r2SCAN+rVV10 gives Sc5Sb4Te (space group I4/m) an energy above hull of 2 meV/atom, a cohesive energy of 4.67 eV/atom, a states at Fermi level of 0.26 per eV per atom, an unenhanced Sommerfeld coefficient of 6.1 mJ/(mol K²), a density of 5.55 g/cm³ and a formation energy with spin-orbit coupling of -1.196 eV/atom.
r2SCAN+rVV10 predicts that C7H7CaNO6 (space group C2/c) has an isochoric heat capacity (50 K) of 53 J/(mol K), an isochoric heat capacity (100 K) of 110 J/(mol K), an isochoric heat capacity (200 K) of 187 J/(mol K), an isochoric heat capacity (298 K) of 249 J/(mol K), an isochoric heat capacity (600 K) of 372 J/(mol K) and an isochoric heat capacity (1000 K) of 447 J/(mol K).
PBEsol+DMFT predicts that LaRhNP (space group P4/nmm) has an electronic heat capacity coefficient γ of 4.352 mJ/(mol K²).
PBEsol+DMFT predicts that TaMoCN (space group Pmm2) has an electronic heat capacity coefficient γ of 0.960 mJ/(mol K²).